tetragonal Pt₅LaP (P4/mmm, No. 123) / r2SCAN+SOC / volume of the unit cell 120.8 Å³ / number of formula units Z 1 / volume per atom 17.26 Å³
orthorhombic lithium orthotantalate (Li₃TaO₄) (Pmn2₁, No. 31) / DFT-r2SCAN / volume of the unit cell 178.1 Å³ / number of formula units Z 2
tetragonal Na₅O₆ (I-4m2, No. 119) / DFT-r2SCAN / volume of the unit cell (22 atoms) 279.8 Å³
orthorhombic ordered Al₀.₅Ga₀.₅As (Pmn2₁, No. 31) / PBEsol+D3 / volume of the unit cell 182.3 Å³ / number of atoms in the cell 8
hexagonal GaAcSi (P-6m2, No. 187) / r2SCAN+rVV10 / volume of the unit cell (Z = 1) 72.69 Å³
cubic CoFeCrSi (F-43m, No. 216) / DFT-r2SCAN / volume of the unit cell 172.6 Å³ / number of formula units Z 4
rhombohedral SrBa₃Si₈ (R32, No. 155) / DFT-PBE / volume of the unit cell (hexagonal axes) 902.4 Å³ / number of formula units Z 3
monoclinic TiIn₂Se₃ (P2₁/m, No. 11) / rev-vdW-DF2 / volume of the unit cell (Z = 2) 298.8 Å³
trigonal B₂AsSb (P3m1, No. 156) / DFT-PBE / volume of the unit cell 64.26 Å³ / number of formula units Z 1
Au2Al2Sn (I4/mmm) / DFT-r2SCAN / volume of the unit cell (10 atoms) 194.5 Å³
tetragonal MgBaSi (P4/nmm, No. 129) / DFT-r2SCAN / volume of the unit cell (Z = 2) 170.2 Å³
SrTiO3 (P4mm) / PBE+U / volume of the unit cell (Z = 1) 61.97 Å³
monoclinic ordered Sn₀.₂Si₀.₂Ge₀.₆ (C2/m, No. 12) / PET-OMAD-S (machine-learned potential) / volume of the unit cell (20 atoms) 484.6 Å³
tetragonal TiLaBN (P4/nmm, No. 129) / DFT-PBEsol / volume of the unit cell 118.2 Å³ / number of formula units Z 2 / volume per atom 14.77 Å³
Sn2PbSi5 (Cmm2) / DFT (LDA) / volume of the unit cell (16 atoms) 389.5 Å³ / volume per atom 24.34 Å³
rhombohedral Ir₃Y₂Dy₂ (R-3m, No. 166) / DFT-r2SCAN / volume of the unit cell (hexagonal axes, 21 atoms) 468.3 Å³
monoclinic CrCa₂SbO₆ (P2₁/c, No. 14) / DFT-PBEsol / volume of the unit cell (20 atoms) 227.3 Å³
trigonal Hg₂PCl (P3m1, No. 156) / DFT-PBEsol / volume of the unit cell 111.7 Å³ / number of atoms in the cell 4
triclinic Zn₂GeSiSb₃As (P1, No. 1) / MACE-MPA-0 (machine-learned potential) / volume of the unit cell 218.1 Å³ / number of formula units Z 1
rhombohedral LiBrF₆ (R-3m, No. 166) / AM05 / volume of the unit cell (hexagonal axes, Z = 3) 405.3 Å³
orthorhombic GaPd₂ (Pnma, No. 62) / DFT-r2SCAN / volume of the unit cell (12 atoms) 175.3 Å³
BiSbS2 (P3m1) / PBE+D3(BJ) / volume of the unit cell 308.8 Å³ / number of atoms in the cell 12
rutile rhodium dioxide / DFT-PBEsol / volume of the unit cell 61.83 Å³ / number of formula units Z 2
cubic Ag₃Sc₂Sb₃ (Im-3m, No. 229) / r2SCAN+rVV10 / volume of the unit cell (Z = 4) 665.9 Å³